{"formula": "K₃InO₃", "sg": "C2/m", "xc": "r2SCAN meta-GGA", "volume of the unit cell [Å³]": 553.8, "number of formula units Z": 4}
{"formula": "ScB₂C", "sg": "Pbam", "xc": "r2SCAN meta-GGA", "unit-cell volume (Z = 4) [Å³]": 148.8}
{"formula": "chalcopyrite ZnSnAs2", "sg": "I-42d", "xc": "MS1", "unit cell volume [Å³]": 407.2, "number of formula units Z": 4}
{"formula": "TaP", "sg": "Fm3̄m", "xc": "optB88-vdW", "unit cell volume [Å³]": 130.3, "number of formula units Z": 4}
{"formula": "Ga₃InO₆", "sg": "R3", "xc": "GGA-PBE", "conventional cell volume (hexagonal axes) [Å³]": 325.1, "number of formula units Z": 3, "volume per atom [Å³]": 10.84}
{"formula": "Cu16Ta3Nb12WO48", "sg": "P2", "xc": "r2SCAN meta-GGA", "unit-cell volume (Z = 1) [Å³]": 1099}
{"formula": "rock-salt YAs", "sg": "Fm-3m", "xc": "GGA-PBEsol", "unit cell volume (8 atoms) [Å³]": 189.7, "volume per atom [Å³]": 23.71}
{"formula": "HfZrW2Si2", "sg": "Amm2", "xc": "MACE-MPA-0 (machine-learned potential)", "unit-cell volume (12 atoms) [Å³]": 199.1, "volume per atom [Å³]": 16.59}
{"formula": "TaRh₂B₄", "sg": "Immm", "xc": "SevenNet-0 (machine-learned potential)", "remark": "doubtful: it relaxed to a cell whose proportions differ from the given one's by over 8%", "volume of the conventional unit cell [Å³]": 136.8, "number of atoms in the cell": 14}
{"formula": "NbAu2", "sg": "Immm", "xc": "PET-OMat-S (machine-learned potential)", "cell volume [Å³]": 105.3, "number of formula units Z": 2}
{"formula": "NpGe₂F₈", "sg": "C2/m", "xc": "r²SCAN+rVV10", "unit cell volume [Å³]": 316.4, "number of formula units Z": 2, "volume per atom [Å³]": 14.38}
{"formula": "Na₃PdIn₂O₆", "sg": "C2/m", "xc": "r2SCAN meta-GGA", "cell volume V [Å³]": 289.0, "number of formula units Z": 2}
{"formula": "YScZr2P4", "sg": "P2/m", "xc": "r2SCAN meta-GGA", "unit cell volume (Z = 1) [Å³]": 156.3, "volume per atom [Å³]": 19.54}
{"formula": "Sc3Sb2Se", "sg": "Immm", "xc": "r²SCAN-L", "conventional cell volume (12 atoms) [Å³]": 284.3}
{"formula": "V₂Cu₃Zn", "sg": "P4/mmm", "xc": "r2SCAN meta-GGA", "volume of the conventional unit cell (6 atoms) [Å³]": 74.12}
{"formula": "ZrAu₂", "sg": "I4/mmm", "xc": "rev-vdW-DF2", "conventional cell volume [Å³]": 112.2, "number of formula units Z": 2, "volume per atom [Å³]": 18.70}
{"formula": "K2Li2TiSe4", "sg": "C222", "xc": "GGA-PBEsol", "conventional cell volume [Å³]": 472.0, "number of formula units Z": 2}
{"formula": "NaLiZnS2", "sg": "P3m1", "xc": "r2SCAN meta-GGA", "unit cell volume [Å³]": 90.52, "number of formula units Z": 1, "volume per atom [Å³]": 18.10}
{"formula": "CdZn₅Se₃Te₃", "sg": "P3m1", "xc": "GGA-PBEsol", "unit cell volume (12 atoms) [Å³]": 312.2, "volume per atom [Å³]": 26.02}
{"formula": "Hf₃Ni₂Ga", "sg": "P4/mmm", "xc": "HISS", "unit cell volume [Å³]": 100.0, "number of atoms in the cell": 6}
{"formula": "Cs₂AgI₃", "sg": "Pnma", "xc": "r²SCAN+rVV10", "cell volume V (24 atoms) [Å³]": 1084}
{"formula": "ZnAlSbTe", "sg": "R3m", "xc": "GGA-PBEsol", "cell volume (hexagonal axes, 12 atoms) [Å³]": 342.8, "volume per atom [Å³]": 28.56}
{"formula": "EuNd₂Tl₃In₂", "sg": "Cmcm", "xc": "PBE+U", "volume of the unit cell (Z = 4) [Å³]": 939.5}
{"formula": "BaSr₂LaPt", "sg": "P4/mmm", "xc": "r2SCAN meta-GGA", "volume of the conventional unit cell [Å³]": 218.9, "number of formula units Z": 1}
{"formula": "NaAgGaAlO₄", "sg": "Pc", "xc": "r²SCAN+rVV10", "cell volume V (16 atoms) [Å³]": 204.5}
{"formula": "1T-TiSe₂", "xc": "r²SCAN+D4", "cell volume (Z = 1) [Å³]": 66.99}
{"formula": "TaNb₂", "sg": "Fd3̄m", "xc": "PET-OMat-S (machine-learned potential)", "volume of the unit cell [Å³]": 453.6, "number of atoms in the cell": 24}
{"formula": "La₂PtAgZn₄", "sg": "Amm2", "xc": "HSE06 hybrid DFT", "unit cell volume (Z = 2) [Å³]": 330.5, "volume per atom [Å³]": 20.66}
{"formula": "Nb₄GaC₂", "sg": "P6₃/mmc", "xc": "r2SCAN meta-GGA", "conventional cell volume [Å³]": 201.2, "number of formula units Z": 2}
{"formula": "ordered GeSe₀.₂₅Te₀.₇₅", "sg": "Pm", "xc": "DFT-LDA", "unit-cell volume [Å³]": 196.3, "number of atoms in the cell": 8}
{"formula": "Mg₂Ir", "sg": "I4/mmm", "xc": "r2SCAN meta-GGA", "unit cell volume (6 atoms) [Å³]": 99.06}
{"formula": "SrZn(SO₄)₂", "sg": "R3̄", "xc": "r2SCAN meta-GGA", "unit cell volume (hexagonal axes) [Å³]": 421.9, "number of formula units Z": 3}